First-principles data

compound; space group; theory; result
AlRh2Sc; No. 123; r²SCAN; "3d orbital population per Sc atom (occupied states) 1.8; occupied Sc 3d band center relative to the Fermi level -3.15 eV; 4d orbital population per Rh atom (occupied states) 8.4; occupied Rh 4d band center relative to the Fermi level -3.04 eV; 3p orbital population per Al atom (occupied states) 2.2; occupied Al 3p band center relative to the Fermi level -3.61 eV"
InRhNiTi; No. 119; r²SCAN; "3d orbital population per Ti atom (occupied states) 2.8; occupied Ti 3d band center relative to the Fermi level -2.34 eV; 3d orbital population per Ni atom (occupied states) 8.9; occupied Ni 3d band center relative to the Fermi level -2.15 eV; 4d orbital population per Rh atom (occupied states) 8.4; occupied Rh 4d band center relative to the Fermi level -3.03 eV"